Task: estimate the r²SCANh result for B1 Cl3 O3 Y2 [P-62m].
Answer: volume of the conventional unit cell (Z = 1) 134.2 Å³